formula, symmetry, system, experiment, functional, result
SrPt2GaAl, I-4m2, -, -, GGA-PBEsol, "near-Fermi-level density of states (DOS, window half-width ≈ 0.2 eV) 0.463 states/eV per atom; Hill-averaged shear modulus G_H 27.19 GPa; polycrystalline Young's modulus (Hill) 74.99 GPa; C11 125.2 GPa; C12 83.61 GPa; C13 93.50 GPa"
tetragonal Sr₂ScLaIr, "P4/mmm, No. 123", -, -, revTPSS, "near-Fermi-level density of states (DOS, window half-width ≈ 0.2 eV) 1.317 states/eV per atom"
monoclinic Ti₂SbSe₆, "C2/m, No. 12", -, -, r²SCAN+rVV10, formation energy per atom -0.92 eV atom⁻¹
L12 Ni3Ge, Pm-3m, -, -, r²SCAN, phonon cutoff frequency 311 cm-1; DOS-weighted average phonon frequency ω_av 194 cm-1; Debye temperature from the first moment of the phonon density of states 372 K; width of the widest forbidden frequency range between phonon bands 0 cm-1; phonon zero-point energy E_ZP 36.0 meV atom⁻¹; gravimetric heat capacity at constant volume (298 K) 0.371 J g⁻¹ K⁻¹
monoclinic CrTiF₆, "C2/m, No. 12", -, -, r²SCAN+U, mean atoms-in-molecules (AIM) charge on Cr 2.10 e; mean atoms-in-molecules (AIM) charge on Ti 2.26 e; mean atoms-in-molecules (AIM) charge on F -0.73 e
sudburyite (PdSb), -, -, density 9.37 g/cm³ (sudburyite), r²SCAN, mass density 9.19 g/cc; energy relative to the most stable decomposition products -33 meV atom⁻¹; energy of cohesion 3.75 eV atom⁻¹; DOS at the Fermi level 0.41 per eV per atom
trigonal YScS, "P3m1, No. 156", -, -, r²SCAN, bare conduction-electron plasma energy E_p 1.78 eV; lowest unscreened intraband plasma energy over electric-field directions 1.12 eV; lowest-energy plasmon 12.35 eV; opaque-surface solar absorptance α_sol 53 %; visible transmittance T_vis at a film thickness of 10 nm 39 %; bandwidth of hyperbolic dispersion 0.00 eV
rhombohedral RuBi₆O₁₂, "R3̄, No. 148", -, -, GGA-PBEsol, atomic volume 14.6 A^3/atom
WTeO6, R-3, -, -, r²SCAN shifted to the HSE06 gap, RI (long-wavelength limit) 2.24; electronic contribution to the dielectric constant 5.01; RI at 589 nm 2.34; birefringence Δn at long wavelengths 0.026; 589 nm birefringence 0.034; Abbe no. 17
orthorhombic Ba₆Mg₇F₂₆, "Immm, No. 71", -, -, r²SCAN, m_e* (DOS) 0.52 m_0; N_c at 300 K 9.4e+18 cm^-3; energy separation between the two lowest conduction bands 0.58 eV; valence-band hole effective mass 11 m_0; valence-band density-of-states effective mass 11 m_0; effective DOS N_v (T = 300 K) 9.7e+20 cm^-3
monoclinic RbNaOsCl₆, "C2, No. 5", -, -, r²SCAN+rVV10, convex hull distance ΔE_hull 75 meV atom⁻¹; energy of cohesion 3.40 eV atom⁻¹; mass density 3.17 g/cc; formation energy per atom including spin-orbit coupling -1.366 eV atom⁻¹
4M-YSeF, -, valence-band holes, -, HSE06 + spin-orbit coupling, Seebeck coefficient at 900 K and a carrier concentration of 1e+18 cm⁻³ 605 μV K⁻¹; Seebeck coefficient at 900 K and a carrier concentration of 1e+19 cm⁻³ 408 μV K⁻¹; Seebeck coefficient at 900 K and a carrier concentration of 1e+20 cm⁻³ 218 μV K⁻¹; Seebeck coefficient at 900 K and a carrier concentration of 1e+21 cm⁻³ 79 μV K⁻¹